Computed values

Formula & Symmetry & System & Functional & Remark & Result \\
\hline
cristobalite-like germanium diselenide & I-42d & interstitial Ge & DD-RSH-CAM & further charges may be stable & (2+/0) transition level above the valence band 1.58 eV; (2+/0) transition level below the conduction band 1.42 eV; (0/2−) transition level above the valence band 2.26 eV; (0/2−) transition level below the conduction band 0.74 eV \\
bixbyite indium oxide & - & complex of interstitial H and a substitutional C impurity at the O site & HSE06 & - & (+/−) transition level above the valence band 2.46 eV; (+/−) transition level below the conduction band 0.14 eV \\
beta-cadmium diphosphide & - & vacant P site, 8b site (0.02, 0.02, 0.63) & r²SCAN with HSE06 band edges & further charges may be stable & (+/0) donor level above the valence band 0.84 eV; donor ionization energy (+/0) 1.30 eV; acceptor ionization energy (0/−) 1.10 eV; (0/−) acceptor level below the conduction band 1.04 eV \\
β-magnesium sulfate & - & substitutional Tb impurity at the Mg site & HSE06 & 4f levels left out & (+/−) transition level above the valence band 5.24 eV; (+/−) transition level below the conduction band 2.60 eV \\
yttrium(III) selenide & Fddd & substitutional Mn impurity at the Y site, Wyckoff position 16g (0.12, 0.12, 0.04) & HSE06 & - & (+/0) donor level above the valence band 0.20 eV; donor ionization energy (+/0) 1.87 eV; acceptor ionization energy (0/−) 0.67 eV; (0/−) acceptor level below the conduction band 1.41 eV \\
SrSn2Cl6·5H2O & C2/c & substitutional In impurity at the Sn site & r²SCAN+rVV10 with HSE06 band edges & - & (+/−) transition level above the valence band 2.15 eV; (+/−) transition level below the conduction band 2.67 eV \\
SrSn(PO4)2 & C2/c & interstitial O & r²SCAN with HSE06 band edges & - & (2+/+) double donor level above the valence band 0.23 eV; (2+/+) double donor level below the conduction band 5.60 eV; (+/0) donor level above the valence band 1.67 eV; donor ionization energy (+/0) 4.16 eV; acceptor ionization energy (0/−) 3.40 eV; (0/−) acceptor level below the conduction band 2.43 eV \\
MgCdTe2 & I-42d & Te vacancy & r²SCAN+rVV10 with HSE06 band edges & further charges may be stable & (2+/0) transition level above the valence band 1.09 eV; (2+/0) transition level below the conduction band 1.36 eV; (0/2−) transition level above the valence band 2.15 eV; (0/2−) transition level below the conduction band 0.30 eV \\
romarchite (tin monoxide) & - & complex of a vacant Sn site and a substitutional K impurity at the Sn site & HSE06 & the host may rearrange around K_Sn–v_Sn(-1); at or just beyond a band edge in HSE06 & (−/3−) transition level above the valence band -0.05 eV; (−/3−) transition level below the conduction band 0.66 eV \\
Ga2SiSe & I-42d & Se-on-Si antisite & DD-RSH-CAM & further charges may be stable & (2+/0) transition level above the valence band 1.56 eV; (2+/0) transition level below the conduction band 0.27 eV \\
Bi10Mo3O24 & C2 & vacant Mo site & HSE06 & further charges may be stable; From another starting structure this defect rearranged the whole cell, so a lower form exists, its energies are upper limits, and its levels may be wrong & (+/−) transition level above the valence band 1.37 eV; (+/−) transition level below the conduction band 2.45 eV; (−/2−) double acceptor level above the valence band 1.53 eV; (−/2−) double acceptor level below the conduction band 2.29 eV; (2−/3−) triple acceptor level above the valence band 2.09 eV; (2−/3−) triple acceptor level below the conduction band 1.72 eV \\
GaAlTe3 & Cc & substitutional Fe impurity at the Ga site & HSE06 & - & acceptor ionization energy (0/−) 0.23 eV; (0/−) acceptor level below the conduction band 1.18 eV \\
half-Heusler ScPdSb & - & substitutional Sn impurity at the Sb site & HSE06 & - & acceptor ionization energy (0/−) 0.02 eV; (0/−) acceptor level below the conduction band 0.45 eV \\
KBaYSi2O7 & P2_1/c & vacant O site, site multiplicity 4, Wyckoff letter e, coordinates 0.18 0.7 0.76 & HSE06 & further charges may be stable & (2+/0) transition level above the valence band 2.81 eV; (2+/0) transition level below the conduction band 3.68 eV \\
Al6Ge5 & R-3c & substitutional Ga impurity at the Ge site, site multiplicity 18, Wyckoff letter e, coordinates 0.35 0 0.25 & DD-RSH-CAM & - & acceptor ionization energy (0/−) 0.00 eV; (0/−) acceptor level below the conduction band 0.62 eV \\
thallium bismuth sulfide & R-3m & vacant Tl site & r²SCAN+rVV10 with HSE06 band edges & - & acceptor ionization energy (0/−) 0.00 eV; (0/−) acceptor level below the conduction band 0.83 eV \\
orthorhombic distrontium silicide & - & vacant Si site & DD-RSH-CAM & further charges may be stable & (2+/+) double donor level above the valence band 0.61 eV; (2+/+) double donor level below the conduction band 0.15 eV \\
thulium oxyiodide & P4/nmm & vacant O site & DD-RSH-CAM & further charges may be stable; 4f levels left out & (2+/+) double donor level above the valence band 1.79 eV; (2+/+) double donor level below the conduction band 3.19 eV; (+/0) donor level above the valence band 2.87 eV; donor ionization energy (+/0) 2.11 eV \\
GaAlN2 & Pmc2_1 & N-on-Al antisite & r²SCAN with HSE06 band edges & - & (2+/+) double donor level above the valence band 1.04 eV; (2+/+) double donor level below the conduction band 3.34 eV; (+/0) donor level above the valence band 2.31 eV; donor ionization energy (+/0) 2.07 eV; acceptor ionization energy (0/−) 2.48 eV; (0/−) acceptor level below the conduction band 1.90 eV \\
MgBe2S3 & Cc & S vacancy, site 4a at 0.36 0.23 0.63 & DD-RSH-CAM & further charges may be stable & (−/2−) double acceptor level above the valence band 4.79 eV; (−/2−) double acceptor level below the conduction band 0.08 eV \\
Zn2VN3 & Cmc21 & V vacancy & r²SCAN with HSE06 band edges & - & (3+/+) transition level above the valence band 0.97 eV; (3+/+) transition level below the conduction band 1.37 eV; (−/3−) transition level above the valence band 2.33 eV; (−/3−) transition level below the conduction band 0.02 eV \\
amorphous Hf–O (33.3 at.% Hf and 66.7 at.% O) & - & substitutional C impurity at the Hf site, average over sites & r2SCAN & the same calculation in HSE06 failed its lab check; a learned potential made the glass & (+/0) donor level above the valence band 0.41 eV; acceptor ionization energy (0/−) 3.68 eV; (−/2−) double acceptor level above the valence band 2.29 eV; (0/2−) transition level above the valence band 2.99 eV \\
MgCdZn2Se4 & I-42m & Li on Zn's site & r²SCAN+rVV10 with HSE06 band edges & further charges may be stable & acceptor ionization energy (0/−) 0.36 eV; (0/−) acceptor level below the conduction band 2.07 eV \\
alpha-quartz SiO2 & P3221 & S on O's site next to Sn on Si's site & PBE0 & - & (+/0) donor level above the valence band 1.73 eV \\